Computed values

Crystal; Symmetry; Theory; Result
rhombohedral Ga₄PAs₃; R3m; CHGNet 0.3.0 (machine-learned potential); "unit-cell volume (hexagonal axes) 548.0 Å³; number of formula units Z 3"
MoFe3Si2; P4/mmm; PET-OMat-S (machine-learned potential); "cell volume 67.74 Å³; number of atoms in the cell 6; volume per atom 11.29 Å³"